Simulation summary

AlCr₅V₆ (space group Immm); r2SCAN; energy above hull (E_hull) 66 meV per atom; atomization energy per atom 4.11 eV/atom; N(EF) 0.90 per eV per atom; unrenormalized Sommerfeld coefficient γ0 25.6 mJ/(mol K²); mass per unit volume 6.35 g cm⁻³
Cu₂SSe₃SnZn (space group Cm); r2SCAN; energy above hull (E_hull) 20 meV per atom; atomization energy per atom 3.38 eV/atom; N(EF) 0.002 per eV per atom; unrenormalized Sommerfeld coefficient γ0 0.048 mJ/(mol K²); mass per unit volume 5.42 g cm⁻³; formation enthalpy with spin-orbit coupling -0.491 eV/atom
LiMn₂S₄ (space group P2/m); r2SCAN; energy above hull (E_hull) 24 meV per atom; atomization energy per atom 3.81 eV/atom; N(EF) 0.21 per eV per atom; unrenormalized Sommerfeld coefficient γ0 3.50 mJ/(mol K²); mass per unit volume 3.22 g cm⁻³
CoSe₅ (space group P2/m); r2SCAN; energy above hull (E_hull) 100 meV per atom; atomization energy per atom 2.96 eV/atom; N(EF) 0.51 per eV per atom; unrenormalized Sommerfeld coefficient γ0 7.20 mJ/(mol K²); mass per unit volume 5.94 g cm⁻³
Cu5Au2Ga (space group I4/mmm); r2SCAN; energy above hull (E_hull) 23 meV per atom; atomization energy per atom 3.70 eV/atom; N(EF) 0.28 per eV per atom; unrenormalized Sommerfeld coefficient γ0 5.36 mJ/(mol K²); mass per unit volume 12.15 g cm⁻³; formation enthalpy with spin-orbit coupling -0.064 eV/atom
HfPtZr₂ (space group Imm2); r2SCAN; energy above hull (E_hull) 125 meV per atom; atomization energy per atom 6.37 eV/atom; N(EF) 1.01 per eV per atom; unrenormalized Sommerfeld coefficient γ0 9.52 mJ/(mol K²); mass per unit volume 11.46 g cm⁻³; formation enthalpy with spin-orbit coupling -0.510 eV/atom
CPS₂Sc₄ (space group P2/m); r2SCAN; energy above hull (E_hull) 37 meV per atom; atomization energy per atom 5.86 eV/atom; N(EF) 0.23 per eV per atom; unrenormalized Sommerfeld coefficient γ0 4.24 mJ/(mol K²); mass per unit volume 3.54 g cm⁻³
MgSr₃Te₈Y₃ (space group R-3m); r2SCAN+rVV10; energy above hull (E_hull) 50 meV per atom; atomization energy per atom 4.40 eV/atom; N(EF) 0.24 per eV per atom; unrenormalized Sommerfeld coefficient γ0 8.4 mJ/(mol K²); mass per unit volume 5.12 g cm⁻³; formation enthalpy with spin-orbit coupling -1.679 eV/atom